First-principles data

TaReSi (space group P-62m) was studied in r²SCAN, where its formation energy equals -0.52 eV/atom.

Mn5Co (space group Amm2) was studied in r2SCAN+rVV10 (remark: doubtful: it includes the strain energy of another functional's geometry), where its formation energy equals 0.43 eV/atom.